Simulation summary

Task: estimate the r2SCAN+rVV10 result for ThOsO4F4 [F-43m].
Answer: magnetic moment per formula unit 0.00 μB

Q: What does r²SCAN give for Pb2CuIn3Se7 [Cm]?
A: The magnetic moment per formula unit is 0.00 μB.

Q: What does rev-vdW-DF2 give for Sb2S3 [R-3m]?
A: The magnetic moment per formula unit is 0.00 μB.

Q: What does r2SCAN+U give for VP2O7 [C2/c]?
A: The magnetic moment per formula unit is 0.00 μB.